Computed values

| Compound | Symmetry | Case | Method | Remark | Result |
|---|---|---|---|---|---|
| As₂Se₃ | C2/m, no. 12 | Sn_As defect, site 4i at 0.3 0 0.86, in the growth that favours it most | r2SCAN+rVV10 with HSE06 band edges | further charges may be stable | defect formation energy of the +1 charge state for EF at the valence band edge -0.17 eV |
| MgCd₃S₄ (magnesium cadmium sulfide) | P4̄3m, no. 215 | Li_Cd defect, in the growth that favours it most | r2SCAN+rVV10 with HSE06 band edges | - | defect formation energy of the +1 charge state for EF at the valence band edge 1.00 eV; defect formation energy of the 0 charge state for EF at the valence band edge 1.27 eV; defect formation energy of the -1 charge state for EF at the valence band edge 1.79 eV |
| rock-salt PbSe | - | Co_Pb defect, in the growth that favours it most | r2SCAN+rVV10 with HSE06 band edges | - | defect formation energy of the +1 charge state for EF at the valence band edge 1.83 eV; defect formation energy of the 0 charge state for EF at the valence band edge 1.10 eV; defect formation energy of the -1 charge state for EF at the valence band edge 1.93 eV |
| Ba4SeS3 | Cmmm | interstitial Ba, in the growth that favours it most | r2SCAN+rVV10 with HSE06 band edges | further charges may be stable | defect formation energy of the +2 charge state for EF at the valence band edge -1.94 eV; defect formation energy of the +1 charge state for EF at the valence band edge 0.74 eV; defect formation energy of the 0 charge state for EF at the valence band edge 3.64 eV |